Calculations on trigonal CrTi₂F₉ in No. 164 with DFT-r2SCAN (remark: the magnetic order is undecided) yield a magnetic moment of 1.00 μB/formula unit.
With DFT-r2SCAN, we obtain for tetragonal MoCr₃Rh₄ in No. 139 a magnetic moment of 0.00 μB per formula unit.
With DFT-r2SCAN, we obtain for LiNi2TiO6 in R3 a net moment of 3.0 μB per formula unit.
Calculations on tetragonal RbLiPa₂S₅ in No. 140 with DFT-r2SCAN yield a net magnetic moment of 2.00 μB per formula unit.
With DFT-r2SCAN, we obtain for rhombohedral LiHoSe₂ in No. 166 (remark: 4f moments left out) a total spin moment of 0.00 μB per formula unit.
With r²SCAN+rVV10, we obtain for orthorhombic BiInS₂ in No. 63 a total spin moment of 0.00 μB/formula unit.
Calculations on monoclinic BaYFe₄O₇ in No. 5 with r²SCAN+U yield a total magnetic moment of 0.00 μB/formula unit.
With DFT-r2SCAN, we obtain for orthorhombic LiSr₂PdH₅ in No. 47 a total magnetic moment per formula unit of 0.00 μB.
Calculations on orthorhombic Co₅Ni₃Pd₂ in No. 38 with DFT-r2SCAN (remark: another spin order may be lower) yield a net magnetic moment of 12.28 μB/formula unit.
Calculations on orthorhombic TiCoIrAl in No. 47 with LAK (remark: another spin order may be lower) yield a magnetic moment per formula unit of 0.99 μB.
Calculations on Li6VBr8 in Fm-3m with rSCAN (remark: another spin order may be lower) yield a total magnetic moment of 3.0 μB per formula unit.
Calculations on monoclinic Y₈O₁₀(O₂)F₂ in No. 12 with DFT-r2SCAN yield a total spin moment per formula unit of 0.00 μB.